Computed values

According to rVV10, Ti3Ru in Fm-3m has a net magnetic moment μ of 0.5 μB per atom.
At the r2SCAN+rVV10 level, I41/amd Mo2N(001) on I41/amd Mg2NF(001), fit 2 shows a shortest distance across the interface of 2.38 Å and an interface dipole Δ of 1.28 eV.
At the r2SCAN+U level, NaZn3V4O12 in R-3 shows a volumetric mass density of 5.23 g cm⁻³ and an E_hull (compound itself excluded from the hull) of 86 meV atom⁻¹.
According to SG4, a (10-10)-oriented Sc3Pt2Ag3 surface in P-62m (d_slab = 6.3 Å) has a theoretical band gap E_g of 0.0 eV.
At the r2SCAN+rVV10 level, CsNiPS4 in I4/mcm shows a nearest-neighbour P–S distance of 2.05 Å, a nearest-neighbour Ni–S distance of 2.20 Å and a nearest-neighbour Cs–S distance of 3.59 Å.
At the r²SCAN level, Y3BiO3 in C2/m (T = 300 K) shows a percentage ratio of third-order to harmonic forces under classical thermal sampling of 16, a four-phonon share of heat-carrying phonon scattering in per cent of 13 and a percentage contribution of tunneling to thermal conductivity of 13.
According to r²SCAN, Ti6SnBi in Amm2 has a N_3d(E_F) of Ti in states/(eV·Ti atom) of 0.68, a N_5s(E_F) of Sn in states/(eV·Sn atom) of 0.005, a N_5p(E_F) of Sn in states/(eV·Sn atom) of 0.086, a N_6s(E_F) of Bi in states/(eV·Bi atom) of 0.006 and a N_6p(E_F) of Bi in states/(eV·Bi atom) of 0.069.
According to GW (G0W0 from HSE06), BeZnGe2As4 in I-42m has a theoretical band gap E_g of 0.8 eV.
At the r2SCAN+rVV10 level, PdTe4 in Pmna shows an incompressibility of 41 GPa.
According to HSE, Ca2InGa2GeSi2O12F in P21/m has a theoretical band gap E_g of 5.2 eV.
According to vdW-DF2, α-carbon monoxide in P213 (pressurized to 0.5 GPa) has a theoretical E_g (direct) of 5.728 eV.
At the r2SCAN+rVV10 level, KLi2SbI6 in R-3 shows an asymmetry parameter of the electric field gradient at Sb of 0.00, a modulus of the antimony nuclear quadrupole coupling e²Qq/h of 5.45 MHz, a Sb NQR frequency ν_NQR (highest line) of 1.63 MHz, an iodine electric field gradient (V_zz) of 34.1 ×10²¹ V/m², an asymmetry parameter of the electric field gradient at I of 0.11 and a modulus of the iodine nuclear quadrupole coupling e²Qq/h of 568 MHz.
According to r²SCAN, Y5HfIr6 in Cmmm has an interband part of Im ε(ω) at a photon energy of 3 eV of 8.4 and an interband part of Im ε(ω) at a photon energy of 5 eV of 13.
At the r2SCAN+U and HSE06 level, GaZrMoO6 in P42nm (remark: signs depend on the cell's orientation) shows an e15 of -2.90 C m⁻², an e31 of 0.01 C m⁻² and an e33 of 0.96 C m⁻².
According to r2SCAN+rVV10, Ag2PTeSe4 in P1 has a CIE 1976 lightness of 67, an a* value of -1, a color parameter b* of 1 and a C* (CIELAB color) of 1.
At the HSE level, Ta3Cu5 in P4/mmm shows a theoretical band gap E_g of 0.0 eV.